Simulation summary

With r2SCAN, we obtain for GaMg₂N₄P (space group Pmn2₁) a M_tot of 0.00 μB per formula unit.